Computed values

## lead sesquioxide in R-3, no. 148
GGA-PBEsol results
volume of the unit cell (hexagonal axes, Z = 6): 501.7 Å³
volume per atom: 16.72 Å³

## Zr-Sn compound ZrSn2 in Fddd, no. 70
GGA-PBE results
cell volume: 551.4 Å³
number of formula units Z: 8

## Sr6AsP3 in P21/c, no. 14
r2SCAN+rVV10 results
volume of the unit cell: 671.4 Å³
number of atoms in the cell: 20

## magnesium gallium nitride Mg3GaN in Pm-3m, no. 221
DFT-LDA results
unit cell volume: 74.63 Å³
number of formula units Z: 1

## Cs2Al2As2O7 in P-3m1, no. 164
HSE results
conventional cell volume (Z = 1): 249.1 Å³

## CaRh2PtB2 in Cmmm
r²SCAN results
unit cell volume: 160.0 Å³
number of formula units Z: 2

## Ti-V-W compound TiVW in P4/nmm, no. 129
r²SCAN results
unit cell volume: 92.16 Å³
number of formula units Z: 2
volume per atom: 15.36 Å³

## indium telluride In3Te4 in R-3m, no. 166
rVV10 results
unit cell volume (hexagonal axes): 681.1 Å³
number of formula units Z: 3
volume per atom: 32.43 Å³

## calcium silver bismuth antimonide CaAg2BiSb in P4/nmm, no. 129
r2SCAN+rVV10 results
cell volume V: 259.4 Å³
number of formula units Z: 2

## tungsten phosphide in I41md, no. 109
r²SCAN results
unit cell volume: 115.8 Å³
number of formula units Z: 4
volume per atom: 14.48 Å³

## Tl4CaO3 in P3m1
r2SCAN+rVV10 results
unit-cell volume: 162.3 Å³
number of atoms in the cell: 8

## niobium tin carbide MAX phase
vdW-DF-cx results
unit cell volume: 125.1 Å³
number of formula units Z: 2

## cesium gadolinium cadmium selenide CsGdCdSe3 in Cmcm, no. 63
r2SCAN+D4 results
conventional cell volume (Z = 4): 766.8 Å³
volume per atom: 31.95 Å³

## Pt-Au-Ga compound Pt3Au2Ga2 in R-3m, no. 166
HSE results
volume of the conventional unit cell (hexagonal axes): 346.8 Å³
number of formula units Z: 3
volume per atom: 16.51 Å³

## CdTe in P63/mmc
GGA-PBEsol results
volume of the unit cell: 109.6 Å³
number of atoms in the cell: 4

## In3AlP2Sb2 in P-4m2, no. 115
GGA-PBEsol results
volume of the conventional unit cell (8 atoms): 224.0 Å³

## Zr4RuNi in P4/mmm
r²SCAN results
volume of the conventional unit cell: 112.7 Å³
number of atoms in the cell: 6

## TaPt2 in Cmcm
r²SCAN results
unit cell volume: 193.4 Å³
number of formula units Z: 4

## rubidium copper bismuth chloride Rb2CuBiCl6 in P4/mmm, no. 123
GGA-PBE results
volume of the unit cell (Z = 1): 304.7 Å³

## Si6CSn3Ge2 in Cm
GGA-PBE results
unit cell volume: 504.3 Å³
number of formula units Z: 2

## Bi4Te4SeS in P2/m
r2SCAN+rVV10 results
conventional cell volume (10 atoms): 324.3 Å³

## 1T-nickel ditelluride in P-3m1, no. 164
RPBE results
unit cell volume (3 atoms): 73.38 Å³
volume per atom: 24.46 Å³

## lithium yttrium telluride LiYTe2 in P3m1, no. 156
r2SCAN+rVV10 results
volume of the conventional unit cell: 124.8 Å³
number of formula units Z: 1

## Mg2Zn2SnSiO8 in Imm2
vdW-DF-cx results
conventional cell volume: 302.1 Å³
number of formula units Z: 2